compound & space group & method & ΔH$_f$ [eV atom⁻¹] \\
\hline
Co1 Mo1 Si4 & P4/mmm & GGA-PBEsol & -0.42 \\
LaOBr & P4/nmm & HSE & -3.17 \\